Simulation summary

1. ordered WSe1.5Te0.5 (P2/m): PET-OMAD-S+D3(BJ) (machine-learned potential) unit-cell volume 238.7 Å³, number of atoms in the cell 12